compound	space group	theory	result
YSc2InN4	P4/mmm	DFT-PBEsol	unit cell volume 99.33 Å³; number of atoms in the cell 8
tetragonal Sn3Ag4MgSr2	P-4m2	DFT-r2SCAN	unit cell volume 251.4 Å³; number of formula units Z 1
Nb3Si2Se6F6	P321	optB86b-vdW	unit cell volume (17 atoms) 350.9 Å³; volume per atom 20.64 Å³
rhombohedral WTi4C2N3	R3m	DFT (LDA)	unit cell volume (hexagonal axes) 284.7 Å³; number of atoms in the cell 30
rhombohedral Cu4MgS5	R3m	DFT-PBE	unit cell volume (hexagonal axes, 30 atoms) 563.8 Å³; volume per atom 18.79 Å³
cubic AgPtZr6	Pm-3	DFT-HSE06	unit cell volume 165.1 Å³; number of formula units Z 1
orthorhombic Rb4Br3I	Cmmm	PET-MAD-S 1.6 (machine-learned potential)	unit cell volume 703.2 Å³; number of formula units Z 2
tetragonal BiNiY	P4/nmm	r2SCAN+rVV10	unit cell volume 132.1 Å³; number of atoms in the cell 6
rhombohedral Zn3CdMgTe5	R3m	DFT-r2SCAN	unit cell volume (hexagonal axes) 926.1 Å³; number of atoms in the cell 30
B20 NiSi	P2_13	PET-MAD-S 1.6 (machine-learned potential)	unit cell volume (Z = 4) 89.33 Å³
cubic WNa2O4	-	PET-OMat-S (machine-learned potential)	unit cell volume (Z = 8) 798.2 Å³
monoclinic ScSb3Te6	C2/m	HSE06+D3	unit cell volume 1202 Å³; number of formula units Z 4
In3Al2N2As3	R3m	DFT-r2SCAN	unit cell volume (hexagonal axes, 30 atoms) 619.4 Å³
orthorhombic Zn2BaSb2	Pnma	DFT-PBE	unit cell volume 569.8 Å³; number of formula units Z 4
LiBeAs	P4/nmm	DFT-PBEsol	unit cell volume (6 atoms) 85.90 Å³; volume per atom 14.32 Å³
trigonal HfScLiS3	P3m1	DFT-r2SCAN	unit cell volume 105.1 Å³; number of atoms in the cell 6